Simulation summary

hybrid DFT (HSE06) predicts that RuGaCl6 in R-3 has a maximum site-projected spin moment of 0.804 μ_B.
TASK gives MoO$_{2}$(111) in Fm-3m, no. 225 (8.5 Å thin film) a maximum site-projected spin moment of 1.983 μ_B.
AM05+U gives NiBF$_{5}$ in C2/c, no. 15 (remark: not the ground state) a maximum site-projected spin moment of 1.857 μ_B.
DFT (r2SCAN) predicts that KCdCrBr6 in P312 (-1% biaxial strain in the (0001) plane) has a maximum site-projected spin moment of 3.034 μ_B, a ΔE vs. the undeformed cell of 0.855 meV per atom and a ⟨σ$_{∥}$⟩ (tension positive) of -0.395 GPa.
hybrid DFT (HSE06) predicts that Ca$_{3}$FeRuSe$_{8}$ in R3m, no. 160 has a maximum site-projected spin moment of 3.484 μ_B.
DFT (r2SCAN) gives FrOsF$_{6}$ in R-3m, no. 166 (-2% (10-10) biaxial strain) a maximum site-projected spin moment of 1.673 μ_B, a ΔE vs. the undeformed cell of 1.595 meV per atom and a ⟨σ$_{∥}$⟩ (tension positive) of -0.675 GPa.
DFT (PBEsol) gives Fe$_{2}$P$_{2}$O$_{7}$ in C2/m, no. 12 ([010] axis strained uniaxially by +0.5%) a maximum site-projected spin moment of 3.604 μ_B, a ΔE vs. the undeformed cell of 0.044 meV per atom and a uniaxial stress σ (positive in tension) of 0.521 GPa.
DFT (LDA) predicts that ordered MnSe$_{0.2}$Te$_{0.8}$ in I-4m2, no. 119 (fixed Cd$_{5}$SeTe$_{4}$ cell) has a maximum site-projected spin moment of 4.892 μ_B.
DFT (r2SCAN) predicts that AuCoS$_{2}$(10-10) in R-3m, no. 166 (4.8 Å thin film) (remark: doubtful) has a maximum site-projected spin moment of 1.994 μ_B.
HSE06+D3 gives OsHBr6 in C2/m a maximum site-projected spin moment of 2.018 μ_B.
DFT (PBEsol) predicts that TiNb$_{2}$Mn$_{3}$ in P4/mmm, no. 123 has a maximum site-projected spin moment of 0.000 μ_B.
PBEsol+SOC predicts that the (110) surface of Fe2PtPd in P4/mmm (3.8 Å film) has a maximum site-projected spin moment of 3.039 μ_B and a max. abs. orbital moment on a single atom of 0.092 μ_B.
DFT (PBEsol) predicts that CrAuSe$_{4}$ in P2/m, no. 10 (parallel magnetic moments) has a maximum site-projected spin moment of 2.775 μ_B, a density of states within about 0.4 eV of the Fermi energy of 0.265 states/eV per atom and a spin polarisation near the Fermi level of -20.59 %.
hybrid DFT (HSE06) gives substitutional Co on the Fe site (site 2 of 2) in HFeO$_{2}$ in P1, no. 1 (on 1 of 16 sublattice sites) a maximum site-projected spin moment of 4.201 μ_B.
hybrid DFT (HSE06) predicts that a two-dimensional crystal of Ag$_{2}$MoBr$_{6}$ in R-3, no. 148 (number of layers: 2) has a maximum site-projected spin moment of 1.748 μ_B.
SCAN gives the neutral As vacancy (site 3 of 4) in Ga$_{7}$AlP$_{4}$As$_{4}$ in R3m, no. 160 (supercell size: 48 atoms) a maximum site-projected spin moment of 0.097 μ_B.